Within SCAN, the Sr-La-Au-Ga compound SrLaAuGa in No. 216 is found to have a unit cell volume (16 atoms) of 432.0 Å³.